r2SCAN+rVV10 run on Cs2OsCl4F2 (space group I4/mmm) finished: average Bader volume of Cs = 36.4 Å^3, average Bader volume of Os = 13.0 Å^3, average Bader volume of Cl = 29.8 Å^3, average Bader volume of F = 17.5 Å^3
r2SCAN run on HfTi3Mn8 (space group P3m1) finished: average Bader volume of Hf = 15.3 Å^3, average Bader volume of Ti = 11.7 Å^3, average Bader volume of Mn = 15.6 Å^3
r2SCAN run on PdPt3In (space group Pnma) finished: average Bader volume of Pd = 14.8 Å^3, average Bader volume of Pt = 17.3 Å^3, average Bader volume of In = 12.9 Å^3
r2SCAN run on KHgPdF6 (space group C2) finished: average Bader volume of K = 20.8 Å^3, average Bader volume of Hg = 19.8 Å^3, average Bader volume of Pd = 12.5 Å^3, average Bader volume of F = 16.5 Å^3
r2SCAN run on BiSc3N2 (space group P6_3/mmc) finished: average Bader volume of Bi = 31.3 Å^3, average Bader volume of Sc = 10.3 Å^3, average Bader volume of N = 15.3 Å^3
r2SCAN run on ZrNbPd14 (space group P4/mmm) finished: average Bader volume of Zr = 11.9 Å^3, average Bader volume of Nb = 12.6 Å^3, average Bader volume of Pd = 15.8 Å^3
r2SCAN run on Ba2AlF7 (space group C2/c) finished: average Bader volume of Ba = 23.8 Å^3, average Bader volume of Al = 3.2 Å^3, average Bader volume of F = 15.5 Å^3
r2SCAN run on K3Tl(SeO4)2 (space group P-3m1) finished: average Bader volume of K = 21.1 Å^3, average Bader volume of Tl = 28.1 Å^3, average Bader volume of Se = 8.5 Å^3, average Bader volume of O = 18.4 Å^3
r2SCAN run on Tm3Ir4Ge13 (space group Pm-3n) finished: average Bader volume of Tm = 14.8 Å^3, average Bader volume of Ir = 20.6 Å^3, average Bader volume of Ge = 17.7 Å^3
r2SCAN run on MnZn4 (space group C2/m) finished: average Bader volume of Mn = 13.2 Å^3, average Bader volume of Zn = 14.3 Å^3
r2SCAN run on WRh5Ir4 (space group P1) finished: average Bader volume of W = 12.4 Å^3, average Bader volume of Rh = 13.6 Å^3, average Bader volume of Ir = 15.1 Å^3
r2SCAN+rVV10 run on CrNbTe4 (space group P2/m) finished: average Bader volume of Cr = 11.8 Å^3, average Bader volume of Nb = 15.4 Å^3, average Bader volume of Te = 34.4 Å^3